{"compound": "orthorhombic Nb3V", "space_group": "Pmma", "method": "PET-OMat-S (machine-learned potential)", "volume of the conventional unit cell (Z = 2) [Å³]": 137.6}